First-principles data

γ-brass Au$_9$In$_4$ by DFT-r2SCAN → energy above the convex hull 23 meV atom⁻¹, cohesive energy 3.26 eV atom⁻¹, N(E$_F$) 0.13 per eV per atom, band value of the electronic specific heat coefficient 4.0 mJ/(mol K²), D$_{calc}$ 15.07 g/cc, heat of formation with spin-orbit effects included -0.149 eV atom⁻¹; vs experiment: density = 15.6 g/cm³ (Al4Cu9 type)
Pd$_2$Au$_5$Ga in Pbam, orthorhombic by DFT-r2SCAN → energy above the convex hull 36 meV atom⁻¹, cohesive energy 3.72 eV atom⁻¹, N(E$_F$) 0.26 per eV per atom, band value of the electronic specific heat coefficient 4.88 mJ/(mol K²), D$_{calc}$ 15.85 g/cc, heat of formation with spin-orbit effects included -0.209 eV atom⁻¹
Nb$_2$Rh$_2$In in P4/mbm, tetragonal by DFT-r2SCAN → energy above the convex hull 46 meV atom⁻¹, cohesive energy 5.63 eV atom⁻¹, N(E$_F$) 0.55 per eV per atom, band value of the electronic specific heat coefficient 6.50 mJ/(mol K²), D$_{calc}$ 9.82 g/cc
Ag$_3$Zn$_2$Ga$_6$ in R$\bar{3}$m, rhombohedral by DFT-r2SCAN → energy above the convex hull 90 meV atom⁻¹, cohesive energy 2.53 eV atom⁻¹, N(E$_F$) 0.30 per eV per atom, band value of the electronic specific heat coefficient 7.8 mJ/(mol K²), D$_{calc}$ 7.84 g/cc
ordered Ba$_{0.375}$Sr$_{0.25}$Ca$_{0.375}$ in Immm, orthorhombic by DFT-r2SCAN → energy above the convex hull 19 meV atom⁻¹, cohesive energy 1.99 eV atom⁻¹, N(E$_F$) 0.54 per eV per atom, band value of the electronic specific heat coefficient 1.27 mJ/(mol K²), D$_{calc}$ 2.67 g/cc
SrAu$_2$Zn$_2$ in I4/mmm, tetragonal by DFT-r2SCAN → energy above the convex hull 0.0 meV atom⁻¹, cohesive energy 2.87 eV atom⁻¹, N(E$_F$) 0.40 per eV per atom, band value of the electronic specific heat coefficient 4.65 mJ/(mol K²), D$_{calc}$ 9.53 g/cc, heat of formation with spin-orbit effects included -0.572 eV atom⁻¹
Ca$_3$Mg$_2$Ag in Cmmm, orthorhombic by DFT-r2SCAN → energy above the convex hull 54 meV atom⁻¹, cohesive energy 2.22 eV atom⁻¹, N(E$_F$) 0.82 per eV per atom, band value of the electronic specific heat coefficient 11.64 mJ/(mol K²), D$_{calc}$ 2.64 g/cc
ZrPdZn$_2$ in P2$_1$/m, monoclinic by DFT-r2SCAN → energy above the convex hull 52 meV atom⁻¹, cohesive energy 3.65 eV atom⁻¹, N(E$_F$) 0.73 per eV per atom, band value of the electronic specific heat coefficient 6.84 mJ/(mol K²), D$_{calc}$ 8.30 g/cc
Na5Ce3S8 in R-3m by DFT-r2SCAN → energy above the convex hull 13 meV atom⁻¹, cohesive energy 4.42 eV atom⁻¹, N(E$_F$) 0.88 per eV per atom, band value of the electronic specific heat coefficient 33.0 mJ/(mol K²), D$_{calc}$ 3.47 g/cc
LaSc$_6$Zr$_2$ in P$\bar{6}$m2, hexagonal by DFT-r2SCAN → energy above the convex hull 87 meV atom⁻¹, cohesive energy 4.30 eV atom⁻¹, N(E$_F$) 1.12 per eV per atom, band value of the electronic specific heat coefficient 23.67 mJ/(mol K²), D$_{calc}$ 4.21 g/cc
YRu$_2$Al$_2$B in P4/mmm, tetragonal by DFT-r2SCAN → energy above the convex hull 3 meV atom⁻¹, cohesive energy 5.71 eV atom⁻¹, N(E$_F$) 0.39 per eV per atom, band value of the electronic specific heat coefficient 5.58 mJ/(mol K²), D$_{calc}$ 6.23 g/cc
Ta$_2$RuRh in I4/mmm, tetragonal by DFT-r2SCAN → energy above the convex hull 85 meV atom⁻¹, cohesive energy 7.30 eV atom⁻¹, N(E$_F$) 1.02 per eV per atom, band value of the electronic specific heat coefficient 9.64 mJ/(mol K²), D$_{calc}$ 14.95 g/cc, heat of formation with spin-orbit effects included -0.398 eV atom⁻¹
BaCeTi$_2$O$_5$ in P4/mmm, tetragonal by r2SCAN+U → energy above the convex hull 31 meV atom⁻¹, N(E$_F$) 0.28 per eV per atom, band value of the electronic specific heat coefficient 5.85 mJ/(mol K²), D$_{calc}$ 6.22 g/cc
Zr$_4$AuAlN$_2$ in P$\bar{6}$m2, hexagonal by DFT-r2SCAN → energy above the convex hull 98 meV atom⁻¹, cohesive energy 6.12 eV atom⁻¹, N(E$_F$) 0.41 per eV per atom, band value of the electronic specific heat coefficient 7.76 mJ/(mol K²), D$_{calc}$ 7.78 g/cc, heat of formation with spin-orbit effects included -1.212 eV atom⁻¹
VPt6Sb in P4/mmm by DFT-r2SCAN → energy above the convex hull 72 meV atom⁻¹, cohesive energy 5.50 eV atom⁻¹, N(E$_F$) 0.68 per eV per atom, band value of the electronic specific heat coefficient 12.88 mJ/(mol K²), D$_{calc}$ 17.69 g/cc, heat of formation with spin-orbit effects included -0.305 eV atom⁻¹
BaCaPdAu in R3m, rhombohedral by DFT-r2SCAN → energy above the convex hull 74 meV atom⁻¹, cohesive energy 3.58 eV atom⁻¹, N(E$_F$) 0.44 per eV per atom, band value of the electronic specific heat coefficient 4.12 mJ/(mol K²), D$_{calc}$ 6.89 g/cc, heat of formation with spin-orbit effects included -0.658 eV atom⁻¹